First-principles data

crystal	space group	system	functional	remark	ω_max(Γ) [cm-1]
C₆H₅N₃OS	P2₁, #4	at 6 GPa	rVV10	without LO-TO splitting	3150
Ta3NbW2Mo2	Pmm2	-	GGA-PBEsol	without LO-TO splitting	251
AgBaSbSe₃	P2₁/m, #11	-	SevenNet-l3i5 (machine-learned potential)	without LO-TO splitting	164
ordered Sn₀.₂₅Si₀.₇₅	P4̄m2, #115	at 2 GPa	GGA-PBEsol	without LO-TO splitting	471